First-principles data

compound & space group & case & theory & result \\
\hline
Cu$_{2}$ZnSi$_{0.75}$Sn$_{0.25}$S$_{4}$ & Pmn2$_{1}$, orthorhombic & random solid solution & r²SCAN & mean nearest neighbour distances (Si–S) 2.15 Å; mean nearest neighbour distances (Sn–S) 2.41 Å \\
Nb$_{0.75}$Ta$_{0.25}$Al$_{3}$ & I4/mmm, tetragonal & random solid solution & r²SCAN & mean nearest neighbour distances (Nb–Al) 2.82 Å; mean nearest neighbour distances (Ta–Al) 2.82 Å \\
HgSTe (76.2% Te) & P3$_{2}$21, trigonal & random solid solution & r²SCAN+rVV10 & mean nearest neighbour distances (Hg–S) 2.43 Å; mean nearest neighbour distances (Hg–Te) 2.71 Å \\
HgSTe (50% Te) & P3$_{2}$21, trigonal & random solid solution & r²SCAN+rVV10 & mean nearest neighbour distances (Hg–S) 2.42 Å; mean nearest neighbour distances (Hg–Te) 2.68 Å \\
Cd$_{0.5}$Mg$_{0.5}$CN$_{2}$ & R$\bar{3}$m, rhombohedral & random solid solution & r²SCAN & mean nearest neighbour distances (Cd–N) 2.36 Å; mean nearest neighbour distances (Mg–N) 2.22 Å \\
ZrGe0.5Si0.5 & Pnma & random alloy & r²SCAN & mean nearest neighbour distances (Zr–Ge) 2.82 Å; mean nearest neighbour distances (Zr–Si) 2.80 Å; mean nearest neighbour distances (Ge–Ge) 2.61 Å; mean nearest neighbour distances (Ge–Si) 2.55 Å; mean nearest neighbour distances (Si–Si) 2.49 Å \\
Ta$_{0.5}$Mo$_{0.5}$ & Im$\bar{3}$m, cubic & random solid solution & r²SCAN & mean nearest neighbour distances (Ta–Ta) 2.83 Å; mean nearest neighbour distances (Ta–Mo) 2.78 Å; mean nearest neighbour distances (Mo–Mo) 2.76 Å \\
La$_{3}$Nb$_{0.2}$Sb$_{0.8}$O$_{7}$ & Cmcm, orthorhombic & random solid solution & r²SCAN & mean nearest neighbour distances (Nb–O) 2.00 Å; mean nearest neighbour distances (Sb–O) 2.00 Å \\
LaRh$_{0.233}$Pt$_{0.767}$ & Cmcm, orthorhombic & random solid solution & r²SCAN & mean nearest neighbour distances (La–Rh) 3.06 Å; mean nearest neighbour distances (La–Pt) 3.10 Å; mean nearest neighbour distances (Rh–Rh) 3.08 Å; mean nearest neighbour distances (Rh–Pt) 3.04 Å; mean nearest neighbour distances (Pt–Pt) 3.03 Å \\
Cu2ZnSi0.625Ge0.375S4 & Pmn21 & random alloy & r²SCAN & mean nearest neighbour distances (Si–S) 2.15 Å; mean nearest neighbour distances (Ge–S) 2.24 Å \\
CdGe$_{0.5}$Si$_{0.5}$As$_{2}$ & I$\bar{4}$2d, tetragonal & random solid solution & r²SCAN+rVV10 & mean nearest neighbour distances (Ge–As) 2.43 Å; mean nearest neighbour distances (Si–As) 2.36 Å \\
Fe0.75Al0.25BO3 & R-3c & random alloy & r²SCAN+U & mean nearest neighbour distances (Fe–O) 2.03 Å; mean nearest neighbour distances (Al–O) 1.94 Å \\
Sc$_{3}$InN$_{0.75}$C$_{0.25}$ & Pm$\bar{3}$m, cubic & random solid solution & r²SCAN & mean nearest neighbour distances (Sc–N) 2.23 Å; mean nearest neighbour distances (Sc–C) 2.25 Å \\
RuSi$_{0.733}$Hf$_{0.267}$ & Pm$\bar{3}$m, cubic & random solid solution & r²SCAN & mean nearest neighbour distances (Ru–Si) 2.58 Å; mean nearest neighbour distances (Ru–Hf) 2.67 Å \\
Ge$_{0.867}$Pt$_{0.133}$Te & R3m, rhombohedral & random solid solution & r²SCAN+rVV10 & mean nearest neighbour distances (Ge–Te) 2.97 Å; mean nearest neighbour distances (Pt–Te) 2.82 Å \\
ZnSiAs1.5P0.5 & I-42d & random alloy & r²SCAN & mean nearest neighbour distances (Zn–As) 2.44 Å; mean nearest neighbour distances (Zn–P) 2.38 Å; mean nearest neighbour distances (Si–As) 2.36 Å; mean nearest neighbour distances (Si–P) 2.28 Å \\